Computed values

wolframite-type manganese(II) molybdate / a test of r2SCAN+U's magnetic order (no splitting calculated) (remark: not an altermagnet) / average altermagnetic spin splitting (HSE06): 0.000 eV
rubidium platinum chromium selenide (Rb$_2$PtCr$_2$Se$_4$) (Fmmm, No. 69) / a test of r2SCAN+rVV10's magnetic order (no splitting calculated) (remark: not an altermagnet) / average altermagnetic spin splitting (HSE06): 0.000 eV
magnesium nickel fluoride (MgNi$_2$F$_6$) (P4$_2$/mnm, No. 136) / a study of an altermagnet's splitting in HSE06 (with r2SCAN+U's k-mesh correction) (remark: from a coarse k-mesh) / average altermagnetic spin splitting (HSE06): 0.041 eV